DFT results

ordered Hf$_{0.25}$Zr$_{0.75}$O$_2$ in P$\bar{1}$, triclinic by HSE06 → theoretical band gap 5.29 eV
BaZrNb$_2$O$_8$ in P$\bar{3}$m1, trigonal by r²SCAN → energy above hull (E$_{hull}$) 127 meV/atom, cohesive energy E$_c$ 6.76 eV per atom, crystallographic density D$_x$ 4.12 g/cm³